- orthorhombic MgBe$_3$Te$_4$ [Pmn2$_1$]: HSEsol volume 24 Å³ per atom